DFT (PBEsol) predicts that MgGeP₂O₈ [C2/m, No. 12] has a mean long-wavelength refractive index of 1.758.

DFT (PBEsol) predicts that Cu₂MgSiS₄ [I4̄2m, No. 121] has a mean long-wavelength refractive index of 2.617.